DFT results

compound & space group & theory & result & lab value \\
\hline
PdZrMg$_{2}$ & No. 216 & r²SCAN & shear modulus μ 43.2 GPa; Young's modulus 112 GPa; lateral contraction ratio ν 0.30; crystal density 5.53 g/cc; bulk modulus under hydrostatic loading 91.3 GPa; universal anisotropy factor A$_{U}$ 1.2 & - \\
tetragonal Fe3B & I-4 & r²SCAN & shear modulus μ 95 GPa; Young's modulus 246 GPa & Fe3B (amorphous): Young's modulus 178 GPa \\
BaSiF$_{6}$ & No. 166 & r²SCAN & shear modulus μ 29 GPa; Young's modulus 75 GPa & - \\
Fe$_{2}$Zr$_{4}$N & No. 227 & r²SCAN & shear modulus μ 69.4 GPa; Young's modulus 178 GPa; lateral contraction ratio ν 0.28; crystal density 7.08 g/cc; bulk modulus under hydrostatic loading 135 GPa; universal anisotropy factor A$_{U}$ 0.04 & - \\
Pt$_{4}$Ni$_{4}$Co$_{5}$ & No. 87 & r²SCAN & shear modulus μ 94.0 GPa; Young's modulus 248 GPa; lateral contraction ratio ν 0.32; crystal density 13.6 g/cc; bulk modulus under hydrostatic loading 226 GPa; universal anisotropy factor A$_{U}$ 0.98 & - \\
LiMgAlF6 & P321 & r²SCAN & shear modulus μ 50 GPa; Young's modulus 126 GPa & - \\
MgBi$_{4}$Te$_{7}$ & No. 164 & r2SCAN+rVV10 & shear modulus μ 18.6 GPa; Young's modulus 46.6 GPa; lateral contraction ratio ν 0.25; crystal density 7.22 g/cc; bulk modulus under hydrostatic loading 29.2 GPa; universal anisotropy factor A$_{U}$ 1.1 & - \\
In$_{2}$Au$_{3}$Sr$_{2}$ & No. 63 & r²SCAN & shear modulus μ 20 GPa; Young's modulus 54 GPa & - \\
Zn$_{10}$Rh$_{18}$GeB$_{8}$ & No. 127 & r²SCAN & shear modulus μ 86 GPa; Young's modulus 228 GPa & - \\
Hf2Ni & I4/mcm & GGA-PBEsol & shear modulus μ 21 GPa; Young's modulus 61 GPa & - \\
Hg$_{6}$Ti$_{2}$Hf$_{7}$ & No. 165 & r²SCAN & shear modulus μ 34 GPa; Young's modulus 91 GPa & - \\
Ir$_{3}$RuY$_{4}$ & No. 139 & r²SCAN & shear modulus μ 51.4 GPa; Young's modulus 137 GPa; lateral contraction ratio ν 0.33; crystal density 10.8 g/cc; bulk modulus under hydrostatic loading 135 GPa; universal anisotropy factor A$_{U}$ 0.17 & - \\
In$_{2}$Ir$_{4}$EuGe$_{4}$ & No. 121 & r²SCAN & shear modulus μ 82 GPa; Young's modulus 208 GPa & - \\
Si5O4Se6 & C2221 & r²SCAN & shear modulus μ 15 GPa; Young's modulus 28 GPa & - \\
FeAu2ScO6 & C2/c & r2SCAN+U & shear modulus μ 45.3 GPa; Young's modulus 123 GPa; lateral contraction ratio ν 0.36; crystal density 8.00 g/cc; bulk modulus under hydrostatic loading 134 GPa; universal anisotropy factor A$_{U}$ 6.8 & - \\
Co2Rh & Fd-3m & r²SCAN & shear modulus μ 100 GPa; Young's modulus 262 GPa & - \\
Fe3PtAl4 & P4/mmm & r²SCAN & shear modulus μ 87.5 GPa; Young's modulus 217 GPa; lateral contraction ratio ν 0.24; crystal density 7.63 g/cc; bulk modulus under hydrostatic loading 138 GPa; universal anisotropy factor A$_{U}$ 0.82 & - \\
IrYCa & No. 12 & r²SCAN & shear modulus μ 23.4 GPa; Young's modulus 59.8 GPa; lateral contraction ratio ν 0.28; crystal density 6.68 g/cc; bulk modulus under hydrostatic loading 36.9 GPa; universal anisotropy factor A$_{U}$ 2.1 & - \\
In$_{4}$Pt$_{2}$Mg & No. 166 & r²SCAN & shear modulus μ 23.4 GPa; Young's modulus 63.1 GPa; lateral contraction ratio ν 0.35; crystal density 9.07 g/cc; bulk modulus under hydrostatic loading 70.7 GPa; universal anisotropy factor A$_{U}$ 0.58 & - \\
spinel MnLu$_{2}$S$_{4}$ & - & r²SCAN & shear modulus μ 28.9 GPa; Young's modulus 76.3 GPa; lateral contraction ratio ν 0.32; crystal density 5.47 g/cc; bulk modulus under hydrostatic loading 70.9 GPa; universal anisotropy factor A$_{U}$ 0.31 & density 5.44 g/cm³ (spinel) \\
double perovskite TaScSr$_{2}$O$_{6}$ & No. 14 & r²SCAN & shear modulus μ 91 GPa; Young's modulus 231 GPa & - \\
Cr$_{8}$Zn$_{2}$CuGdS$_{16}$ & No. 160 & r²SCAN & shear modulus μ 32 GPa; Young's modulus 86 GPa & - \\
AlPtZr$_{4}$ & No. 97 & r²SCAN & shear modulus μ 21.9 GPa; Young's modulus 62.0 GPa; lateral contraction ratio ν 0.42; crystal density 7.93 g/cc; bulk modulus under hydrostatic loading 125 GPa; universal anisotropy factor A$_{U}$ 2.4 & - \\
Al$_{4}$U & No. 74 & r²SCAN & shear modulus μ 62.5 GPa; Young's modulus 151 GPa; lateral contraction ratio ν 0.21; crystal density 6.04 g/cc; bulk modulus under hydrostatic loading 86.4 GPa; universal anisotropy factor A$_{U}$ 0.15 & density 6 g/cm³ (293 K) \\